formula & symmetry & system & measured & theory & remark & result \\
\hline
lithium metaborate & #122 & Li-site Mn & - & DFT-HSE06 & - & E(2+/1+) - E$_{VBM}$ 1.37 eV; E$_{CBM}$ - E(2+/1+) 7.84 eV; E(1+/0) - E$_{VBM}$ 6.83 eV; E$_{CBM}$ - E(1+/0) 2.38 eV; E(0/2−) - E$_{VBM}$ 7.70 eV; E$_{CBM}$ - E(0/2−) 1.52 eV \\
strontium iodate & #2 & - & - & DFT-r2SCAN & - & ratio of bulk modulus to shear modulus 1.68; longitudinal wave speed c$_{L}$ 3.68 km/s; speed of sound (transverse waves) 2.12 km/s; Debye sound velocity v$_{D}$ 2.35 km/s; θ$_{Debye}$ 277 K; minimum lattice thermal conductivity κ$_{min}$ 0.69 W m⁻¹ K⁻¹ \\
Na$_{2}$Cu$_{2}$P$_{2}$O$_{7}$F$_{2}$ & #15 & - & - & PBEsol+U & - & static dielectric constant κ 7.9 \\
cobalt thiophosphate & #12 & - & - & vdW-DF2 & - & formation enthalpy -0.24 eV per atom \\
Mg4Au5Al & P4/mmm & - & - & DFT-r2SCAN & - & density of states at the Fermi level 0.25 per eV per atom \\
HgBaRb$_{2}$F$_{8}$ & #10 & - & - & DFT-r2SCAN & - & magnetic moment per atom 0.17 μ_B/atom \\
Ni$_{3}$RuY$_{4}$ & #123 & - & - & WC & - & density of states N(E) averaged over approximately E$_{F}$ ± 0.2 eV 0.562 states/eV per atom \\
CaEu$_{2}$B$_{2}$O$_{6}$ & #12 & - & - & r²SCAN shifted to the HSE06 gap & - & computed energy difference ΔE (absorption onset minus band gap) 0.15 eV; energy at which direct absorption first reaches 10 per micrometre 3.34 eV; direct optical absorption coefficient α at λ = 589 nm 0.00 per μm; ideal solar conversion efficiency of a 0.5 micron thick PV cell without phonon-assisted absorption 15.8 % \\
Ga$_{4}$CuRh$_{3}$La$_{2}$ & #115 & - & - & DFT-r2SCAN & - & free-carrier plasma frequency 4.21 eV; rms electron group velocity at E$_{F}$ 4.38 ×10⁵ m/s; ρ·λ 12.7 ×10⁻¹⁶ Ω m²; min. plasma freq. 2.89 eV; maximum plasma frequency 4.74 eV; resistivity × MFP along the best axis 9.82 ×10⁻¹⁶ Ω m² \\
rutile titanium(IV) oxide & #136 & O interstitial, Δμ at the growth limit of lowest defect ΔH$_{f}$ & - & r²SCAN with HSE06 band edges & further charges may be stable & formation energy with the Fermi level at midgap 3.24 eV \\
PbVO2H & P4/mmm & on the lattice of BaVO2H & - & DFT-r2SCAN & - & magnetic moment per atom 0.40 μ_B/atom \\
Al$_{2}$Ga$_{2}$Te$_{5}$Se & #8 & - & - & HSE06+D3(BJ) & - & electron band mass 0.38 mₑ \\
WIr & P4/mmm & - & - & DFT-r2SCAN & - & reflectance at 450 nm 60 %; reflectance at 550 nm 55 %; reflectance at 633 nm 58 %; reflectance at 650 nm 58 % \\
Fe$_{2}$Mn$_{2}$Sc$_{4}$Si$_{3}$Ge & #6 & (010) in-plane biaxial strain of +1.5% & - & MACE-MPA-0 (machine-learned potential) & doubtful: it relaxed to a cell whose proportions differ from the given one's by over 8% & V/N 15.6 Å3/atom \\
Al$_{3}$PAs$_{2}$ & #156 & - & - & DFT-r2SCAN & - & lowest zone-centre optic mode frequency (negative when imaginary) 49.57 cm^-1 \\
BiSc$_{3}$As & #62 & - & - & DFT-r2SCAN & the magnetic order is undecided & max. atomic moment 0.16 μ_B; saturation magnetisation μ_0M_s 0.07 T; magnitude of the spin polarization at the Fermi level 21 %; min(E$_{non}$-FM) − E$_{FM}$ 1 meV per magnetic atom \\
HgCdSTe & #25 & +1.6% (001) biaxial strain, out-of-plane dimension fixed & - & DFT-HSE06 & - & computed bandgap energy 0.26 eV \\
RhMgSr$_{2}$O$_{6}$ & #87 & - & - & DFT-r2SCAN & - & magnetic moment per atom 0.00 μ_B/atom \\
I4/mcm Co2B(110) on P42/mnm MnO2(100) & - & - & - & r²SCAN+rVV10 & this method failed a lab check: work of separation & interface separation energy 3.07 J/m^2 \\
BiPtPd$_{2}$ & #123 & - & - & DFT-r2SCAN & - & V$_{zz}$ at the Pd nucleus -8.74 ×10²¹ V/m²; quadrupole asymmetry parameter for palladium 0.30; Pd NQCC (absolute value) 139 MHz; Pd NQR frequency ν$_{NQR}$ (highest line) 41.1 MHz; V$_{zz}$ at the Bi nucleus 3.02 ×10²¹ V/m²; quadrupole asymmetry parameter for bismuth 0.00 \\
Mg$_{3}$CuSbF$_{5}$ & #4 & - & - & r²SCAN+rVV10 & - & V/N 13.1 Å3/atom \\
Sn$_{3}$Ti$_{2}$S$_{6}$Se$_{4}$ & #12 & two-dimensional crystal, layer count 2 & - & vdW-DF-cx & - & cleavage energy E$_{cl}$ 0.32 J/m^2 \\
PdBaSi$_{4}$ & #12 & - & - & DFT-r2SCAN & - & mean atoms-in-molecules (AIM) basin volume for Ba 24.1 Å3; mean atoms-in-molecules (AIM) basin volume for Pd 22.6 Å3; mean atoms-in-molecules (AIM) basin volume for Si 19.0 Å3 \\
Ga$_{3}$Nb$_{4}$Ta$_{2}$C$_{3}$ & #15 & - & - & DFT-r2SCAN & - & density of states at the Fermi level 0.41 per eV per atom \\
Tl$_{2}$CsBrF$_{2}$ & #11 & - & - & r²SCAN+rVV10 & - & hull distance 35 meV atom⁻¹; cohesive energy per atom 3.37 eV per atom; ρ$_{calc}$ 6.30 g cm⁻³; SOC-corrected formation energy -1.859 eV per atom \\
paramontroseite vanadium(IV) oxide & - & +2.4% (010) biaxial strain, out-of-plane dimension fixed & - & DFT-HSE06 & - & magnetic moment per atom 0.33 μ_B/atom \\
NiAs-type titanium monoarsenide & - & - & - & DFT-r2SCAN & - & highest phonon frequency ω$_{max}$ 292 cm^-1; mean phonon frequency 199 cm^-1; Debye temperature θ$_{D}$ from the average phonon frequency 381 K; width of the widest forbidden frequency range between phonon bands 0 cm^-1; vibrational zero-point energy 37.0 meV atom⁻¹; gravimetric heat capacity at constant volume (298 K) 0.374 J g⁻¹ K⁻¹ \\
rhombohedral perovskite lanthanum aluminium oxide & - & complex formed by Al-site Hf and O-site N & - & DFT-HSE06 & Hf_Al–N_O(+4) has rearranged away from the named sites; Hf_Al–N_O(+4) may not be converged & total spin moment for q = +4 0 μ_B \\
triplatinum tetroxide & #223 & - & Pt3O4 (phase not stated): formation enthalpy = -163 kJ/mol (298 K) & SevenNet-0 (machine-learned potential) & - & formation enthalpy -0.45 eV per atom \\
Ir$_{4}$Cr$_{3}$W & #139 & - & - & r²SCAN + SOC & - & tungsten orbital moment m$_{orb}$ for S ∥ c -0.068 μ_B; orbital magnetic moment of tungsten with spins along the a axis -0.051 μ_B \\
UYO$_{4}$ & #123 & +2.4% (001) biaxial strain, out-of-plane dimension fixed & - & MGGAC & - & maximum spin magnetic moment on a single atom 1.170 μ_B \\
Li3SmTe3 & R-3 & - & - & r²SCAN+rVV10 & 4f levels left out & computed bandgap energy 2.02 eV \\